Computed values

Task: estimate the r2SCAN+rVV10 result for Pd2TaTe3 in P21/m.
Answer: volume 25 Å³/atom

Task: estimate the r2SCAN meta-GGA result for BaGdAuS3 in Cmcm.
Answer: distance to the convex hull 59 meV/atom, cohesive energy per atom 4.88 eV/atom, ρ 6.62 g cm⁻³ and ΔEf with SOC -1.822 eV/atom

Task: estimate the HSE06+SOC result for conduction electrons in dilead trioxide in Cmcm.
Answer: (S²σ/τ)_max at T = 300 K 2.8 ×10¹⁰ W/(m K² s), (S²σ/τ)_max at T = 600 K 7.4 ×10¹⁰ W/(m K² s) and (S²σ/τ)_max at T = 900 K 13 ×10¹⁰ W/(m K² s)

Task: estimate the r2SCAN+U+rVV10 result for Cu3Se2O6F2 in C2/m.
Answer: distance to the convex hull 68 meV/atom and ρ 4.72 g cm⁻³

Q: What does r2SCAN+rVV10 give for Bi2AuAgBa2 in P-6m2?
A: The principal component of the electric field gradient at the barium site is 0.06 ×10²¹ V/m², the asymmetry parameter η of the Ba EFG tensor is 0.00, the magnitude of e²qQ/h at the Ba site is 0.359 MHz, the highest nuclear quadrupole resonance frequency of barium is 0.180 MHz, the principal component of the electric field gradient at the silver site is 15.6 ×10²¹ V/m² and the asymmetry parameter η of the Ag EFG tensor is 0.00.

Q: What does DD-RSH-CAM give for Ta on Zr's site in HfZrO4 in Cmmm?
A: The ZPL position for hole capture by a center of charge 0 is 5.00 eV, the Franck–Condon shift for hole capture at charge 0 is 1.28 eV, the average phonon energy for hole capture in charge state 0 is 82 meV, the lower limit of the Huang-Rhys parameter for hole capture at q = 0 is 15.6, the classical barrier ΔEb for non-radiative hole capture in the 0 charge state is 2.72 eV and the PL peak position for radiative hole capture by the 0 charge state is 3.72 eV.

Q: What does LAK give for rock-salt thorium nitride?
A: The E_f is -1.6 eV/atom.
Experiment gives it a formation enthalpy of -378.7 kJ/mol (cubic, 298 K).

Task: estimate the r2SCAN+rVV10 result for molybdenum diselenide (0001) covered by Pd5B2(100) (remark: this method failed a lab check: work of separation).
Answer: interfacial work of separation 1.17 J/m²

Q: What does HSE06+D3 give for TiLi2I6 in R-3?
A: The lowest zone-center optical phonon frequency (negative if imaginary) is 46.73 1/cm.

Task: estimate the r2SCAN meta-GGA result for La3Ge5 in Cmcm.
Answer: 450 nm reflectance 53 %, 550 nm reflectance 50 %, 633 nm reflectance 45 % and 650 nm reflectance 45 %

Task: estimate the r2SCAN meta-GGA result for Pt12NiFe6 in R-3.
Answer: density of states at the Fermi level with spin-orbit coupling 0.74 per eV per atom and binding energy per atom relative to free atoms (SOC included) 5.18 eV/atom

Q: What does r2SCAN meta-GGA give for SnCu2Sc2 in Cmmm?
A: The hyperbolic window width is 0.00 eV and the average imaginary part of the interband relative permittivity (800–2500 nm) is 28.

Q: What does r2SCAN+rVV10 give for MgNdTlCl6 in P-31c?
A: The density of states effective mass for electrons is 2.1 m0, the NC (300 K) is 7.4e+19 per cm³, the ΔE to next CB is 0.00 eV, the hole effective mass mh* is 0.97 m0, the density-of-states mass md* for holes is 0.92 m0 and the effective density of states at the valence band edge at 300 K is 2.2e+19 per cm³.

Task: estimate the r2SCAN+rVV10 result for ErKS2 in R-3m (at 300 K).
Answer: phonon thermal conductivity 5.5 W m⁻¹ K⁻¹, isotope-pure lattice thermal conductivity (LTC) 5.5 W m⁻¹ K⁻¹, lattice thermal conductivity of a polycrystal with 100 nm grains 3.7 W m⁻¹ K⁻¹, lattice thermal diffusivity αL 3.5 mm²/s, constant-volume volumetric heat capacity ρc_v 1.56 MJ/(m³ K) and Cv-weighted anharmonic phonon linewidth as % of frequency 1.4

Q: What does PET-OMAD-S (machine-learned potential) give for CdAg3 in Pm-3m?
A: The VRH shear modulus G is 33.88 GPa, the E_VRH is 91.30 GPa, the second-order elastic constant C11 is 129.7 GPa, the second-order elastic constant C12 is 84.59 GPa, the second-order elastic constant C44 is 44.51 GPa and the polycrystalline Poisson's ratio ν (Hill average) is 0.347.

Q: What does r2SCAN+rVV10 give for AlLa2CaN in P4/mmm?
A: The real part of the relative permittivity at 633 nm is 4.7 and the imaginary part of the relative permittivity at 633 nm is 17.